## Hf-Ru-Ga compound Hf$_{3}$Ru$_{4}$Ga in R-3m
r²SCAN results
ΔE$_{hull}$: 0.0 meV atom⁻¹
cohesion energy: 6.66 eV per atom
electronic density of states at the Fermi level N(E$_{F}$): 0.43 per eV per atom
band value of the electronic specific heat coefficient: 8.16 mJ/(mol K²)
ρ: 13.1 g cm⁻³
formation energy with SOC: -0.780 eV per atom

## gallium germanide Ga$_{3}$Ge in Fm-3m
r²SCAN results
ΔE$_{hull}$: 270 meV atom⁻¹
cohesion energy: 2.83 eV per atom
electronic density of states at the Fermi level N(E$_{F}$): 0.43 per eV per atom
band value of the electronic specific heat coefficient: 4.08 mJ/(mol K²)
ρ: 6.38 g cm⁻³